Simulation summary

formula & symmetry & system & functional & γ_surf [J m-2] \\
\hline
In2GeSe & I-42d & (110) surface & r2SCAN+rVV10 & 0.59 \\
tetragonal PtGaTaO6(110) & P42nm & outermost layer 3 O, subsurface Pt2Ga2Ta2O6 & DFT-r2SCAN & 1.38 \\
Cu4GeSiS6 & Pc & (010) surface & DFT-r2SCAN & 0.46 \\
chalcopyrite CdSiSb2(110) & - & - & r2SCAN+rVV10 & 0.62 \\